Q: What does SG4 give for rhombohedral copper tin sulfide (Cu<sub>3</sub>Sn<sub>2</sub>S<sub>2</sub>) in R-3m, No. 166?
A: The heat of formation is -0.13 eV/atom.

Task: estimate the r²SCAN result for orthorhombic Mg<sub>4</sub>In<sub>3</sub>Bi intermetallic in Pmma, No. 51.
Answer: reflectivity at 450 nm 81 %, reflectivity at 550 nm 77 %, reflectivity at 633 nm 78 % and reflectivity at 650 nm 79 %

Q: What does HSE give for a native N interstitial in gamma-Si<sub>3</sub>N<sub>4</sub> (remark: further charges may be stable)?
A: The transition level (+/3+) above E<sub>v</sub> is 1.48 eV, the transition level (+/3+) below E<sub>c</sub> is 3.27 eV, the donor level (0/+) above E<sub>v</sub> is 1.81 eV, the donor level (0/+) below E<sub>c</sub> is 2.94 eV, the acceptor level (-/0) above E<sub>v</sub> is 2.41 eV and the acceptor level (-/0) below E<sub>c</sub> is 2.34 eV.

Task: estimate the r2SCAN+rVV10 shifted to the HSE06 gap result for monoclinic bismuth tantalum fluoride (BiTaF<sub>8</sub>) in P2<sub>1</sub>/m, No. 11.
Answer: long-wavelength refractive index 1.63, ε<sub>∞</sub> 2.67, refractive index n (λ = 589 nm) 1.65, long-wavelength birefringence 0.037, Δn at 589 nm 0.039 and Abbe value 51

Task: estimate the RPA+ on r2SCAN's orbitals result for interstitial Pt (Pt<sub>i</sub>) diffusion in aluminum oxide (Al<sub>2</sub>O<sub>3</sub>) (corundum, 2+ charge state, unpaired electrons: 2) (remark: If the spin changes on the way, to 0 unpaired electrons, the barrier in r2SCAN could be as low as 1.50 eV; If the spin changes on the way, to 0 unpaired electrons, the barrier in HSE06 could be as low as 1.47 eV; this method missed its lab check).
Answer: migration energy barrier for 3D percolation 2.89 eV

Q: What does r2SCAN+rVV10 give for Cs6BaBr8 in R-3?
A: The total magnetic moment per atom is 0.00 μ_B/atom.

Q: What does HSE06+D3 give for β-GeSe<sub>2</sub> in P2<sub>1</sub>/c, No. 14?
A: The theoretical bandgap energy is 2.42 eV.
As measured, it has a band gap of 2.5 eV (crystalline).

Task: estimate the r²SCAN result for hexagonal LiLa<sub>3</sub>SiS<sub>7</sub> in P6<sub>3</sub>, No. 173.
Answer: zz component of the Li electric-field-gradient tensor in its principal axis system 0.005 ×10²¹ V/m², quadrupole asymmetry parameter for lithium 0.00, absolute value of the nuclear quadrupole coupling constant of lithium 0.0050 MHz, maximum lithium nuclear quadrupole resonance (NQR) frequency 0.0025 MHz, zz component of the La electric-field-gradient tensor in its principal axis system -8.78 ×10²¹ V/m² and quadrupole asymmetry parameter for lanthanum 0.97

Task: estimate the r²SCAN result for monoclinic scandium gallium aluminum oxide (ScGaAl<sub>2</sub>O<sub>6</sub>) in C2/c, No. 15.
Answer: mean onsite force constant of the scandium atoms 284 N/m, mean onsite force constant of the gallium atoms 253 N/m, mean onsite force constant of the aluminum atoms 424 N/m and mean onsite force constant of the oxygen atoms 261 N/m

Q: What does r²SCAN give for SrCaMgSi2O7 in P21 (at 300 K)?
A: The lattice thermal conductivity (k<sub>L</sub>) is 1.4 W m-1 K-1, the isotope-pure lattice thermal conductivity (LTC) is 1.4 W m-1 K-1, the lattice thermal conductivity including grain-boundary scattering (100 nm grains) is 1.3 W m-1 K-1, the thermal diffusivity due to phonons is 0.64 mm²/s, the heat capacity at constant volume (C<sub>v</sub>) is 2.17 MJ/(m³ K) and the anharmonic linewidth/frequency (heat-capacity-weighted, %) is 6.6.

Q: What does GGA-PBEsol give for orthorhombic LaYMn<sub>2</sub>Ru<sub>2</sub>P<sub>4</sub> in C222, No. 21?
A: The lowest Γ-point phonon frequency excluding acoustic modes (imaginary reported as negative) is 107.6 cm^-1.

Task: estimate the r2SCAN+rVV10 result for Pd at the Ge position in L12 Ni<sub>3</sub>Ge (1/8 substitution).
Answer: N(E) within ~0.4 eV of E<sub>F</sub> 0.781 states/eV per atom, spin polarization near the Fermi level -30.51 %, total spin moment m<sub>s</sub> of the cell 4.396 μB and largest atomic spin magnetic moment 0.209 μB

Task: estimate the r2SCAN+rVV10 result for a-GeTeSe (atomic ratio Ge:Te:Se = 26:31:43) (remark: a learned potential made the glass).
Answer: harmonic phonon specific heat at 100 K 0.194 J/g·K, harmonic phonon specific heat at 150 K 0.227 J/g·K, harmonic phonon specific heat at 200 K 0.243 J/g·K, harmonic phonon specific heat at 250 K 0.252 J/g·K, harmonic phonon specific heat at 300 K 0.257 J/g·K and harmonic phonon specific heat at 400 K 0.263 J/g·K

Q: What does r2SCAN+D4 give for beta-V<sub>2</sub>O<sub>5</sub>?
A: The interlayer slip barrier per unit area is 11.09 meV/Å^2.

Task: estimate the r2SCAN+rVV10 result for tetragonal K<sub>2</sub>SnCl<sub>6</sub> in P4/mnc, No. 128.
Answer: theoretical smallest direct band-gap energy E<sub>g</sub>,dir 3.16 eV and theoretical SOC-corrected band gap 3.15 eV

Q: What does r2SCAN+rVV10 give for triclinic CaCl<sub>2</sub>·4H<sub>2</sub>O in P-1, No. 2?
A: The hull distance is 0.0 meV/atom, the E<sub>coh</sub> per atom is 3.77 eV/atom and the crystal density is 1.96 g/cc.
Measurements on CaCl2·4H2O (P-1) find a density of 1.83 g/cm³ (298 K).

Q: What does HSE give for cubic Ag<sub>2</sub>In intermetallic in Fd-3m, No. 227?
A: The N(E) within ~0.2 eV of E<sub>F</sub> is 0.273 states/eV per atom.

Task: estimate the r²SCAN result for monoclinic Rb<sub>2</sub>CdP<sub>2</sub>O<sub>7</sub> in P2<sub>1</sub>/c, No. 14.
Answer: shear modulus G 15.2 GPa, modulus of elasticity in tension 40.0 GPa, Poisson's ratio 0.31, crystal density 3.63 g/cc, hydrostatic bulk modulus 33.9 GPa and universal anisotropy factor A<sub>U</sub> 0.78

Q: What does r²SCAN give for sinoite (Si<sub>2</sub>ON<sub>2</sub>)?
A: The switching energy barrier ΔE (upper limit) is 359 meV/atom, the ideal polarisation reversal field (upper limit) is 91.6 MV/cm and the E<sub>nonpolar</sub> − E<sub>polar</sub> is 359 meV/atom.

Task: estimate the r2SCAN with spin–orbit coupling result for tetragonal lanthanum cobalt gallium carbide (La<sub>2</sub>CoGaC) in P4/mmm, No. 123.
Answer: Co orbital moment for magnetization along the c axis 0.089 μB and Co orbital moment for magnetization along the a axis 0.050 μB

Q: What does r²SCAN give for monoclinic potassium thallium fluoride (KTl<sub>2</sub>F<sub>8</sub>) in C2/m, No. 12?
A: The average Bader volume of K is 18.7 Å³, the average Bader volume of Tl is 13.7 Å³ and the average Bader volume of F is 13.5 Å³.

Q: What does r²SCAN give for orthorhombic Sc<sub>2</sub>Ga<sub>2</sub>Al intermetallic in Fdd2, No. 43?
A: The absolute value of the nuclear quadrupole coupling constant of gallium is 23.5 MHz, the maximum gallium nuclear quadrupole resonance (NQR) frequency is 13.2 MHz, the zz component of the Al electric-field-gradient tensor in its principal axis system is 0.57 ×10²¹ V/m², the quadrupole asymmetry parameter for aluminum is 0.86, the absolute value of the nuclear quadrupole coupling constant of aluminum is 2.02 MHz and the maximum aluminum nuclear quadrupole resonance (NQR) frequency is 0.545 MHz.

Q: What does r²SCAN give for monoclinic lithium radium tantalum nitride (Li<sub>3</sub>Ra<sub>2</sub>TaN<sub>4</sub>) in C2/c, No. 15?
A: The zz component of the Ra electric-field-gradient tensor in its principal axis system is -25.5 ×10²¹ V/m², the quadrupole asymmetry parameter for radium is 0.61, the zz component of the Ta electric-field-gradient tensor in its principal axis system is -4.37 ×10²¹ V/m², the quadrupole asymmetry parameter for tantalum is 0.71, the absolute value of the nuclear quadrupole coupling constant of tantalum is 335 MHz and the maximum tantalum nuclear quadrupole resonance (NQR) frequency is 68.0 MHz.

Q: What does r2SCAN+U give for monoclinic Ba<sub>2</sub>Ni(BO<sub>3</sub>)<sub>2</sub> in C2/m, No. 12 (calculated at 600 K)?
A: The frequency at 50% cumulative lattice thermal conductivity is 64 cm^-1 and the frequency at 90% cumulative lattice thermal conductivity is 252 cm^-1.

Q: What does sX-LDA give for the (11-20) surface of rhombohedral Mg<sub>2</sub>Cd<sub>3</sub>S<sub>3</sub>Te<sub>2</sub> in R3m, No. 160 (8.5 Å thick)?
A: The theoretical smallest direct gap is 2.011 eV.

Task: estimate the HSE result for a vacant Sn site in orthorhombic Ag<sub>2</sub>SnTe<sub>2</sub>Se in Cmc2<sub>1</sub>, No. 36.
Answer: acceptor level (-/0) above E<sub>v</sub> 0.26 eV and acceptor level (-/0) below E<sub>c</sub> 0.28 eV

Task: estimate the r²SCAN result for Ag7In2Ga2 in C2/m.
Answer: reflectivity at 450 nm 68 %, reflectivity at 550 nm 72 %, reflectivity at 633 nm 77 % and reflectivity at 650 nm 78 %

Task: estimate the r²SCAN result for tetragonal FeCoPt intermetallic in I4mm, No. 107.
Answer: B<sub>0</sub> 212 GPa

Q: What does r²SCAN give for AgAu4Zn2Si in R-3m?
A: The stiffness matrix element C<sub>11</sub> is 161 GPa, the stiffness matrix element C<sub>12</sub> is 121 GPa, the stiffness matrix element C<sub>13</sub> is 92.7 GPa, the stiffness matrix element C<sub>33</sub> is 99.4 GPa, the stiffness matrix element C<sub>44</sub> is 7.5 GPa and the stiffness matrix element C<sub>14</sub> is 3.5 GPa.

Q: What does r²SCAN give for La4Ni3Rh in Pmm2?
A: The zz component of the Rh electric-field-gradient tensor in its principal axis system is 3.87 ×10²¹ V/m² and the quadrupole asymmetry parameter for rhodium is 0.27.

Q: What does r²SCAN give for tetragonal lanthanum iridium copper silicide (La<sub>2</sub>Ir<sub>3</sub>CuSi<sub>4</sub>) in P-4m2, No. 115?
A: The L* is 76, the redness (a*) is 1, the CIELAB b* is 14 and the CIELAB chroma C* is 14.

Task: estimate the r2SCAN+SOC result for the (100) surface of tetragonal ZrIn<sub>3</sub> intermetallic in I4/mmm, No. 139 (6.3 Å thick) (remark: doubtful).
Answer: N(E) within ~0.2 eV of E<sub>F</sub> 0.734 states/eV per atom